When CaPd2Ge2 (I4/mmm) is calculated with DFT-LDA, the volume of the unit cell (10 atoms) is 178.5 Å³. We ran r²SCAN on BeGeN₂ (I4̄2d) and found that its volume of the unit cell is 147.0 Å³ and its number of atoms in the cell is 16. When Mn2InGe (P4/mmm) is calculated with PET-OMat-S (machine-learned potential), the volume of the unit cell (4 atoms) is 60.89 Å³ and the volume per atom is 15.22 Å³. When MgTiN₂ (R3̄m) is calculated with PET-OMAD-S+D3(BJ) (machine-learned potential), the volume of the unit cell (hexagonal axes, Z = 3) is 113.1 Å³.